Simulation summary

With DFT-PBE, we obtain for a nanosheet of SnSeTe a density of states within about 0.2 eV of the Fermi energy of 0.409 states/eV per atom.

Calculations on BiCd2InO6 (R3) with DFT-r2SCAN yield a cell volume per atom of 13.6 Å³/atom.

Calculations on hexagonal-diamond Ge (P63/mmc) with DFT-r2SCAN (remark: doubtful: the gap is so narrow that the bands may be crossed or inverted) yield a calculated lowest direct bandgap of 0.067 eV.

Calculations on CuFe4Au3O12 (#204) with DFT-r2SCAN yield a crystal density of 8.45 g/cm3, an energy relative to competing phases of 121 meV per atom, a cohesive energy (E_coh) of 4.21 eV/atom and a density of states at the Fermi energy of 0.33 per eV per atom.